Ti$_4$RhIn$_3$ (space group P4/mmm) by r2SCAN → imaginary dielectric function ε$_2$ (interband only) at 0.5 eV 35, imaginary dielectric function ε$_2$ (interband only) at 0.75 eV 38, imaginary dielectric function ε$_2$ (interband only) at 1 eV 40, imaginary dielectric function ε$_2$ (interband only) at 1.25 eV 33, imaginary dielectric function ε$_2$ (interband only) at 1.5 eV 26, imaginary dielectric function ε$_2$ (interband only) at 2 eV 19
Sr$_2$Bi$_2$O$_7$ (space group Imma), native oxygen interstitial by r2SCAN with HSE06 band edges → N$_{unpaired}$ (q = +2) 0.00, N$_{unpaired}$ (q = +1) 1, N$_{unpaired}$ (q = 0) 0.00
wurtzite BP, substitutional chlorine on the phosphorus site, 1 in 36 by PBEsol → ΔE$_{sub}$ 4.56 eV
SrLa$_2$ZrO$_6$ (space group R3) by r2SCAN → ΔE$_{hull}$ 67 meV/atom, E$_{coh}$ 6.81 eV atom⁻¹, crystal density 5.73 g cm⁻³
Hg$_2$CdTeSe$_2$ (space group Cmc2$_1$) by HSE06 → computed smallest valence-to-conduction band separation at the same k-point 0.45 eV
In4SnSe8 (space group R3m) by r2SCAN+rVV10 → electron band mass 0.09 mₑ
CaRh$_2$GaP (space group I4mm) by r2SCAN → compression modulus 118 GPa
Sn$_2$TiS$_2$Se$_4$ (space group P-3m1) by HSE12s → computed bandgap energy 0.96 eV
MgCN$_2$ (space group P6$_3$/mmc), at 4.5 GPa by LDA → volume per atom 10.0 Å3/atom
AgPO$_3$ (space group P2$_1$/c), substitutional carbon on the oxygen site, site 4e at 0.12 0.49 0.67, in the growth that favours it most by r2SCAN with HSE06 band edges → E$_{form}$ at the VBM (q = -2) 9.47 eV
Ca$_2$CoC$_2$N$_2$ (space group Ibam) by r2SCAN+rVV10 → density of states within about 0.4 eV of the Fermi energy 0.278 states/eV per atom
V(110) on KCl(110) (rock salt structure) by r2SCAN+rVV10 with HSE06 band edges → n-type barrier height 1.36 eV
Mg$_2$YAs$_2$ (space group P-3m1) by r2SCAN → compression modulus 71 GPa
Na2TiGeO5 (space group P4/nmm), electrons by HSE06 + SOC → Seebeck coefficient at 300 K and a carrier concentration of 1e+18 cm⁻³ -711 μV/K, Seebeck coefficient at 300 K and a carrier concentration of 1e+19 cm⁻³ -513 μV/K, Seebeck coefficient at 300 K and a carrier concentration of 1e+20 cm⁻³ -318 μV/K, Seebeck coefficient at 300 K and a carrier concentration of 1e+21 cm⁻³ -142 μV/K
BaWF$_6$ (space group C2/m) by r2SCAN+U → volume per atom 15.6 Å3/atom
A15 Nb$_3$Te(100), terminated by a half layer of Nb over Nb$_2$Te by r2SCAN → E$_{vac}$ − E$_F$ 3.76 eV